Calculated properties

DFT (r2SCAN) gives the (10-1) surface of Cd2Hf4O (C2/m, monoclinic) a surface energy of 1.47 J/m².
Meep, on r2SCAN+rVV10 predicts that Sn4In3Pd (I4/mmm, tetragonal) has a wire-grid extinction ratio at 365 nm of 29.0 dB and a wire-grid transmittance at 365 nm of 82 %.
DD-RSH-CAM predicts that the point defect H_i in silver indium disulfide (R-3m, rhombohedral) has a transition level above valence band (+1/0) of 1.15 eV and a transition level below conduction band (+1/0) of 0.01 eV.
DFT (r2SCAN) predicts that CaTe2O5 (Pbcn) has a bulk modulus of 45 GPa.
DFT (PBEsol) predicts that ReMnSrBa2O8 (R3m, rhombohedral) has a net magnetic moment of 0.31 μB per atom.
r2SCAN+U predicts that Ni2BaF8 (C2, monoclinic) has an effective density of valence states at 300 K of 7.8e+19 per cm³, a distance to the next valence band of its spin of 0.65 eV and a distance to the valence top of the other spin of 0.60 eV.
r2SCAN+rVV10 with HSE06 band edges predicts that the point defect Li_Zn in In2Zn3Se6 (R3, rhombohedral) (remark: further charges may be stable) has a transition level above valence band (0/-1) of 0.65 eV and a transition level below conduction band (0/-1) of 1.23 eV.
hybrid DFT (HSE06) predicts that CuSrGe3 (I4mm, tetragonal) has a volume of 20.2 Å³ per atom.
DFT (LDA) gives the (001) surface of HfNiAs2 (Pnma, orthorhombic) (6.5 Å thick layer) (remark: doubtful: it includes the strain energy of another functional's geometry) a surface energy of 1.49 J/m².
DFT (r2SCAN) gives Sr3O2(AsO4) (Cmc21) a field gradient Vzz (As) of -0.82 ×10²¹ V/m², a field gradient's asymmetry (As) of 0.59, a quadrupole coupling size (As) of 6.17 MHz and a highest NQR line (As) of 3.26 MHz.
hybrid DFT (HSE06) gives ordered Cs0.5Rb0.5HI2 (I422, tetragonal) a lowest optical phonon at the zone centre (negative if imaginary) of 21.73 cm⁻¹.
DFT (r2SCAN) gives Pt3IrSc2 (R-3m, rhombohedral) a formation energy of -0.94 eV per atom.
r2SCAN+U predicts that alpha-trilithium hexafluorovanadate (remark: without LO-TO splitting) has a highest zone-center phonon frequency of 626 cm⁻¹.
r2SCAN+rVV10 predicts that K3CmBr6 (P2_1/c, monoclinic) has a sizes of spin moments (with spin-orbit coupling, Cm) of 6.58 μB and a net spin moment (with spin-orbit coupling) of 6.84 μB per formula unit.
hybrid DFT (HSE06) gives the neutral point defect Pd_Se in palladium monoselenide (R3m, rhombohedral) (30-atom supercell) a density of states within about 0.4 eV of the Fermi level of 0.351 states/eV per atom.
r2SCAN with HSE06 band edges gives a Pt3Zn contact to diamond (100) (remark: this method failed its lab check) an electron barrier of 4.73 eV and a hole barrier of 0.56 eV.